CoLiBr4 in I-4 was studied in HSE06, where its conventional cell volume equals 411.3 Å³, its number of atoms in the cell equals 12 and its volume per atom equals 34.28 Å³.
Ge3P4 in P63/m was studied in PET-OMAD-S (machine-learned potential), where its conventional cell volume equals 318.5 Å³ and its number of formula units Z equals 2.
Within PBE+D3(BJ), Sn3WS8 in Imm2 is found to have a conventional cell volume (Z = 2) of 509.6 Å³.
Within PBEsol, WTiC in P3m1 is found to have a conventional cell volume of 36.94 Å³, a number of formula units Z of 1 and a volume per atom of 12.31 Å³.
AgMn3N in P-4m2 was studied in r2SCAN, where its conventional cell volume equals 65.44 Å³, its number of formula units Z equals 1 and its volume per atom equals 13.09 Å³.
C14 Al2Hf in P63/mmc was studied in r2SCAN, where its conventional cell volume equals 204.4 Å³, its number of atoms in the cell equals 12 and its volume per atom equals 17.03 Å³.
Within SevenNet-0 (machine-learned potential), Ru2CaSrO6 in P4/mmm is found to have a conventional cell volume (10 atoms) of 123.9 Å³.
Sn2SrAs2 in R-3m was studied in HSE06, where its conventional cell volume (hexagonal axes) equals 419.4 Å³ and its number of formula units Z equals 3.
Within PBEsol, Al3Ti2 in Fdd2 is found to have a conventional cell volume (Z = 8) of 633.1 Å³.
Within r2SCAN, Be2Ta2C3 in R-3m is found to have a conventional cell volume (hexagonal axes, Z = 3) of 195.9 Å³.
Within revPBE+D3, corundum-type Nb2Mg4O9 is found to have a conventional cell volume (30 atoms) of 323.4 Å³.
CaB4S7 in Pmn21 was studied in r2SCAN, where its conventional cell volume (24 atoms) equals 379.4 Å³.
Within LDA, diamond-cubic Ge in Fd-3m is found to have a conventional cell volume (8 atoms) of 182.3 Å³ and a volume per atom of 22.79 Å³.
W3CP in Cmcm was studied in SevenNet-l3i5 (machine-learned potential) (remark: doubtful: it relaxed to a cell whose proportions differ from the given one's by over 8%), where its conventional cell volume (Z = 4) equals 260.4 Å³.
MoSnN in Pmc21 was studied in r2SCAN+rVV10, where its conventional cell volume (Z = 26) equals 1207 Å³.
NbTi3Se2 in P4mm was studied in r2SCAN, where its conventional cell volume equals 114.7 Å³ and its number of formula units Z equals 1.